Task: estimate the r²SCAN+rVV10 shifted to the HSE06 gap result for Y2S2BrCl [Pmm2].
Answer: onset of direct absorption at 1 per μm 4.30 eV, theoretical onset above band gap 0.42 eV, onset of direct absorption at 10 per μm 4.41 eV, direct absorption at 589 nm 0.00 per μm and efficiency of an ideal solar cell 0.5 μm thick by direct absorption 0.0 %

Q: What does r²SCAN shifted to the HSE06 gap give for KPb2IO6 [P21/c]?
A: The onset of direct absorption at 1 per μm is 4.42 eV, the theoretical onset above band gap is 0.16 eV, the onset of direct absorption at 10 per μm is 4.46 eV, the direct absorption at 589 nm is 0.00 per μm and the efficiency of an ideal solar cell 0.5 μm thick by direct absorption is 0.0 %.

Task: estimate the r²SCAN+rVV10 shifted to the HSE06 gap result for C13H10FNO [P-1].
Answer: onset of direct absorption at 1 per μm 4.16 eV, theoretical onset above band gap 0.10 eV, onset of direct absorption at 10 per μm 4.17 eV, direct absorption at 589 nm 0.00 per μm and efficiency of an ideal solar cell 0.5 μm thick by direct absorption 0.0 %

Task: estimate the r²SCAN+rVV10 shifted to the HSE06 gap result for C3H10CaCl2N2O4 [P-1].
Answer: onset of direct absorption at 1 per μm 6.71 eV, theoretical onset above band gap 0.03 eV, onset of direct absorption at 10 per μm 6.90 eV, direct absorption at 589 nm 0.00 per μm and efficiency of an ideal solar cell 0.5 μm thick by direct absorption 0.0 %